Computed values

WRuCoAl (Pmmm) | DFT-LDA (remark: another spin order may be lower) | net magnetic moment per f.u.: 1.40 μ_B
scheelite-type sodium pertechnetate | r2SCAN meta-GGA | net magnetic moment per f.u.: 0.00 μ_B
Ca$_{2}$FeTaO$_{6}$ (P4/mmm) | TPSS (remark: another spin order may be lower) | net magnetic moment per f.u.: 3.63 μ_B
Mg$_{2}$CoPd (Fm$\bar{3}$m) | r2SCAN meta-GGA | net magnetic moment per f.u.: 0.00 μ_B
SrNdGaO4 (P4/nmm) | r2SCAN meta-GGA (remark: 4f moments left out) | net magnetic moment per f.u.: 0.00 μ_B
LuBiSe$_{3}$ (Cmc2$_{1}$) | r²SCAN+rVV10 | net magnetic moment per f.u.: 0.00 μ_B
Sc$_{4}$I$_{3}$Cl$_{3}$ (Cm) | r²SCAN+rVV10 | net magnetic moment per f.u.: 0.00 μ_B
half-Heusler ZrIrAs | r²SCAN+rVV10 | net magnetic moment per f.u.: 0.00 μ_B
TaRh$_{2}$GaGe$_{4}$ (P$\bar{4}$n2) | DFT (PBEsol) | net magnetic moment per f.u.: 0.00 μ_B
LiCuGa$_{2}$O$_{4}$ (P2$_{1}$) | HSE06 hybrid DFT | net magnetic moment per f.u.: 0.00 μ_B
K$_{4}$Au$_{3}$I (R$\bar{3}$m) | r2SCAN meta-GGA | net magnetic moment per f.u.: 0.00 μ_B
Zr$_{3}$AuO (Cmcm) | r2SCAN meta-GGA | net magnetic moment per f.u.: 0.00 μ_B
Pb3ZnSi5O14 (P321) | HSE06 hybrid DFT | net magnetic moment per f.u.: 0.00 μ_B
TiV$_{2}$S$_{7}$ (Pmmn) | r²SCAN+rVV10 (remark: the magnetic order is undecided) | net magnetic moment per f.u.: 2.0 μ_B
PbCuO$_{2}$ (Imma) | r2SCAN meta-GGA | net magnetic moment per f.u.: 0.00 μ_B
NbVOF5 (I4mm) | r²SCAN+U | net magnetic moment per f.u.: 0.00 μ_B
RhCu7Be8 (Pm-3m) | r2SCAN meta-GGA | net magnetic moment per f.u.: 0.00 μ_B
PdReS$_{2}$Se$_{2}$ (P3m1) | DFT-LDA (remark: another spin order may be lower) | net magnetic moment per f.u.: 0.80 μ_B
Ni$_{5}$Ir (Cmmm) | r2SCAN meta-GGA | net magnetic moment per f.u.: 4.72 μ_B
zincblende manganese telluride | TM (remark: other calculations of this phase find no net moment) | net magnetic moment per f.u.: 4.96 μ_B
CrO(PO$_{4}$) (P$\bar{1}$) | r²SCAN+U+rVV10 | net magnetic moment per f.u.: 1.00 μ_B
ScCoGa$_{4}$ (Cmcm) | r2SCAN meta-GGA | net magnetic moment per f.u.: 0.00 μ_B
Ti7Nb8FeC16 (P-1) | r2SCAN meta-GGA | net magnetic moment per f.u.: 0.00 μ_B
Na$_{6}$MgSe$_{4}$ (P6$_{3}$mc) | r2SCAN meta-GGA | net magnetic moment per f.u.: 0.00 μ_B
Cu$_{3}$TaTeSe$_{2}$S (Cm) | r2SCAN meta-GGA | net magnetic moment per f.u.: 0.00 μ_B
CsSbN2 (C2/c) | r2SCAN meta-GGA | net magnetic moment per f.u.: 0.00 μ_B
LaRhSn (P$\bar{6}$2m) | r2SCAN meta-GGA | net magnetic moment per f.u.: 0.00 μ_B
Al$_{31}$Ge$_{2}$Sb$_{15}$As$_{16}$ (P1) | HSEsol | net magnetic moment per f.u.: 0.00 μ_B
NbAl$_{31}$Sb$_{8}$As$_{24}$ (R3m) | r²SCAN+rVV10 (remark: the magnetic order is undecided) | net magnetic moment per f.u.: 2.00 μ_B
Fe$_{3}$PtNi$_{2}$ (Pmma) | rev-vdW-DF2 (remark: another spin order may be lower) | net magnetic moment per f.u.: 9.55 μ_B
B20 manganese monosilicide | r2SCAN meta-GGA | net magnetic moment per f.u.: 2.06 μ_B
Fe$_{3}$Co$_{5}$ (I4/mmm) | AM05 (remark: another spin order may be lower) | net magnetic moment per f.u.: 15.51 μ_B